Calculated properties

MACE-MPA-0 (machine-learned potential) predicts that tetragonal Ag2CuAsS4 (space group I-42m, no. 121) has a unit cell volume (16 atoms) of 345.9 Å³.